Cs2RbScF6 [Fm-3m] by DFT-r2SCAN => conventional cell volume (40 atoms) 823.1 Å³
Be3La2As4 [P-6m2] by DFT-PBE => conventional cell volume 220.4 Å³, number of atoms in the cell 9, volume per atom 24.48 Å³
wurtzite-derived zinc antimony nitride by DFT-r2SCAN => conventional cell volume 309.8 Å³, number of formula units Z 4
K5Ni2O6 [C2/m] by DFT-r2SCAN => conventional cell volume (26 atoms) 482.0 Å³